## ZnGa₂PbO₆ (P6̄m2)
SevenNet-l3i5 (machine-learned potential) results
unit-cell volume (Z = 1): 123.6 Å³